First-principles data

DD-RSH-CAM predicts that a chlorine dopant on a selenium site (Cl_Se) in GeAsSe in Pnna, orthorhombic has an E_ZPL (hole capture, initial charge 0) of 1.67 eV, a reorganisation energy λ for hole capture by a centre of charge 0 of 0.65 eV, a ⟨ħω⟩ (h⁺ capture, initial q = 0) of 15 meV, a S (Huang–Rhys, lower bound) for h⁺ capture at q = 0 of 42.6, a classical nonradiative hole-trapping barrier (defect charge 0 before capture) of 0.41 eV and a PL band maximum ħω_max for radiative capture of a VBM hole in charge state 0 of 1.03 eV.
r²SCAN with HSE06 band edges gives an aluminum dopant on a magnesium site (Al_Mg) in Mg₃Nb₂O₈ in Cmce, orthorhombic (reduced coordinates (0.25, 0.13, 0.25), position 8e) (remark: further charges may be stable) an E_ZPL (hole capture, initial charge 0) of 5.05 eV, a reorganisation energy λ for hole capture by a centre of charge 0 of 1.35 eV, a ⟨ħω⟩ (h⁺ capture, initial q = 0) of 58 meV, a S (Huang–Rhys, lower bound) for h⁺ capture at q = 0 of 23.0, a classical nonradiative hole-trapping barrier (defect charge 0 before capture) of 2.54 eV and a PL band maximum ħω_max for radiative capture of a VBM hole in charge state 0 of 3.70 eV.
r²SCAN+rVV10 with HSE06 band edges gives a fluorine vacancy (V_F) in C₆H₂PO₂F₅ in P2₁, monoclinic (at (0.21, 0.46, 0.24), Wyckoff 2a) an E_ZPL (hole capture, initial charge -1) of 3.08 eV, a reorganisation energy λ for hole capture by a centre of charge -1 of 0.71 eV, a ⟨ħω⟩ (h⁺ capture, initial q = -1) of 121 meV, a classical nonradiative hole-trapping barrier (defect charge -1 before capture) of 1.97 eV, a PL band maximum ħω_max for radiative capture of a VBM hole in charge state -1 of 2.37 eV and a luminescence band width at 300 K for capture of a hole by the defect with charge -1 of 0.70 eV.
r²SCAN+rVV10 with HSE06 band edges predicts that a europium dopant on a thulium site (Eu_Tm) in TmOI (thulium oxyiodide) in P4/nmm, tetragonal has a zero-phonon line (ZPL) for electron capture at q = 0 of 2.32 eV, a relaxation energy for electron capture in charge state 0 of 0.44 eV, an average vibrational quantum for electron capture by a centre of charge 0 of 54 meV, a lower-bound estimate of the Huang–Rhys parameter S for electron trapping in charge state 0 of 8.2, a classical barrier for nonradiative electron capture in the 0 charge state of 2.01 eV and a PL peak position for radiative electron capture by the 0 charge state of 1.88 eV.